rev-vdW-DF2 gives TiSnTaS6 (space group R3) a conventional cell volume (hexagonal axes) of 570.0 Å³ and a number of formula units Z of 3.